Computed values

Q: What does r2SCAN give for amorphous NiWTaB (atomic ratio Ni:W:Ta:B = 50:17:8:25) (remark: a learned potential made the glass; this method failed its lab check)?
A: The total thermal conductivity at 300 K is 5.00 W/(m K), the electronic thermal conductivity at 300 K is 4.39 W/(m K) and the vibrational thermal conductivity at 300 K is 0.61 W/(m K).